Calculated properties

Q: What does r²SCAN give for NiFe$_{2}$Ti$_{3}$ (space group No. 123)?
A: The elastic modulus c$_{11}$ is 250 GPa, the elastic modulus c$_{12}$ is 95.7 GPa, the elastic modulus c$_{13}$ is 88.4 GPa, the elastic modulus c$_{33}$ is 257 GPa, the elastic modulus c$_{44}$ is 62.5 GPa and the elastic modulus c$_{66}$ is 58.6 GPa.

Q: What does r²SCAN give for BaHfV2O8 (space group P-3m1) (remark: without LO-TO splitting)?
A: The top zone-centre optical mode is 989 cm-1.